formula, symmetry, theory, result
Y7SiSe5, No. 63, r²SCAN, ρ × λ (worst axis) 44.5 ×10⁻¹⁶ Ω m²
Sr8Pd2Au, C2/m, r²SCAN, ρ × λ (worst axis) 43.2 ×10⁻¹⁶ Ω m²
strontium silver germanide SrAgGe2, No. 11, r²SCAN, ρ × λ (worst axis) 78.3 ×10⁻¹⁶ Ω m²
TiTaCo2Ir2Zn2, No. 115, r²SCAN, ρ × λ (worst axis) 19.6 ×10⁻¹⁶ Ω m²
Sc3Ni8Sn intermetallic, No. 160, r²SCAN, ρ × λ (worst axis) 19.6 ×10⁻¹⁶ Ω m²
barium rhodium bismuth nitride Ba2RhBiN, No. 123, r2SCAN+rVV10, ρ × λ (worst axis) 78.6 ×10⁻¹⁶ Ω m²
strontium indium germanide Sr8In2Ge, No. 12, r²SCAN, ρ × λ (worst axis) 86.7 ×10⁻¹⁶ Ω m²; degree of transport spin polarisation 91 %
yttrium copper aluminum germanide Y2Cu3AlGe4, No. 115, r²SCAN, ρ × λ (worst axis) 109 ×10⁻¹⁶ Ω m²
Sc3SbS, No. 15, r²SCAN, ρ × λ (worst axis) 39.3 ×10⁻¹⁶ Ω m²
Rh3PdZn4, P4/mmm, r²SCAN, ρ × λ (worst axis) 15.9 ×10⁻¹⁶ Ω m²
Sc3Co8Cu, R3m, r²SCAN, ρ × λ (worst axis) 18.1 ×10⁻¹⁶ Ω m²; degree of transport spin polarisation 50 %
Mg3Au2Ga2, Cmmm, r²SCAN, ρ × λ (worst axis) 10.9 ×10⁻¹⁶ Ω m²